Calculated properties

Q: What does PBEsol+D3(BJ) give for COS (space group R3m) (remark: doubtful)?
A: The effective mass of electrons is 2.31 m_e.

Q: What does DFT-r2SCAN give for La2Au2Sn (space group P4/mbm)?
A: The unscreened Drude plasma energy is 3.95 eV, the lowest of the three principal unscreened plasma energies is 3.34 eV, the lowest plasmon frequency is 12.06 eV, the Q_LSP (−ε′/ε″) at 633 nm is 0.29, the solar absorptance at zero transmittance is 41 % and the visible light transmission (VLT) through a 10 nm film is 26 %.